Calculations on Ag<sub>2</sub>ZnSiO<sub>4</sub> (space group Pc) with r²SCAN+rVV10 yield a magnetic moment of 0.00 μB/formula unit. With r²SCAN+rVV10, we obtain for Rb<sub>2</sub>MnHgCl<sub>6</sub> (space group R-3) (remark: not the ground state) a magnetic moment of 5.0 μB/formula unit. With r²SCAN, we obtain for Sr4CrOsTc2O12 (space group P21) a magnetic moment of 0.00 μB/formula unit. With r²SCAN, we obtain for Sr2CaF6 (space group P3112) a magnetic moment of 0.00 μB/formula unit.